DFT results

crystal, symmetry, functional, remark, result
trigonal Cd2STe3Zn2, No. 156, AM05, -, cell volume 228.8 Å³; number of formula units Z 1; volume per atom 28.60 Å³
rhombohedral Cd4HgSe5, No. 160, MACE-MPA-0+D3(BJ) (machine-learned potential), -, unit-cell volume (hexagonal axes) 873.1 Å³; number of formula units Z 3
monoclinic Hg2Mg3SSeTe3, No. 6, DFT (r2SCAN), -, volume of the conventional unit cell 616.3 Å³; number of formula units Z 2; volume per atom 30.82 Å³
orthorhombic AlGaZn4, No. 47, r2SCAN+SOC, -, unit-cell volume 91.20 Å³; number of formula units Z 1; volume per atom 15.20 Å³
monoclinic NiSi8Ti7, No. 6, DFT (r2SCAN), -, volume of the unit cell 231.0 Å³; number of formula units Z 1
rhombohedral Cd2O6SbSc, No. 148, hybrid DFT (HSE06), -, volume of the conventional unit cell (hexagonal axes) 362.4 Å³; number of formula units Z 3
monoclinic Ge3Se3SnTe, No. 6, r2SCAN+rVV10, -, conventional cell volume 207.6 Å³; number of atoms in the cell 8; volume per atom 25.95 Å³
orthorhombic InNa5O4, No. 59, r2SCAN+D4, -, conventional cell volume 302.0 Å³; number of formula units Z 2
hexagonal Ni2Sn, No. 194, DFT (PBEsol), -, cell volume V (Z = 2) 80.73 Å³; volume per atom 13.45 Å³
rhombohedral BrCl2ISr2, No. 160, DFT (PBE), -, cell volume V (hexagonal axes) 641.6 Å³; number of atoms in the cell 18
rhombohedral CaLaPS, No. 160, hybrid DFT (HSE06), -, unit-cell volume (hexagonal axes) 310.1 Å³; number of formula units Z 3; volume per atom 25.84 Å³
rock-salt scandium mononitride, -, r2SCAN+D4, -, volume of the conventional unit cell (Z = 4) 90.16 Å³
Al2Te5, C2/m, HSE06+D3, -, unit cell volume (14 atoms) 461.1 Å³
orthorhombic MoN3TiV, No. 44, DFT (LDA), -, volume of the conventional unit cell (Z = 2) 109.2 Å³
hexagonal AlOs3Si2Zr3, No. 189, DFT (r2SCAN), -, volume of the unit cell 145.5 Å³; number of formula units Z 1
monoclinic C3Ge3Mo4Nb2, No. 15, DFT (r2SCAN), -, unit cell volume (Z = 4) 652.3 Å³
monoclinic Ca2CoMgRh, No. 15, HISS, doubtful, cell volume V (20 atoms) 453.4 Å³
ScAlO3, R-3c, DFT (r2SCAN), -, volume of the unit cell (hexagonal axes) 282.5 Å³; number of atoms in the cell 30
Ga2AlBSb4, I-42m, PET-OMAD-S (machine-learned potential), -, cell volume V 408.4 Å³; number of formula units Z 2
trigonal GaInSb2, No. 156, DFT (LDA), -, unit cell volume 121.4 Å³; number of formula units Z 1
hexagonal CdK6Te4, No. 186, DFT (r2SCAN), -, unit cell volume 893.2 Å³; number of atoms in the cell 22; volume per atom 40.60 Å³
rhombohedral Ba2LaO6Ta, No. 148, DFT (PBE), -, conventional cell volume (hexagonal axes) 497.3 Å³; number of atoms in the cell 30
tetragonal N3Nb2Ti2, No. 139, r2SCAN+SOC, -, unit cell volume 158.7 Å³; number of atoms in the cell 14
orthorhombic PbS2Sn, No. 26, rev-vdW-DF2, -, volume of the conventional unit cell (8 atoms) 202.6 Å³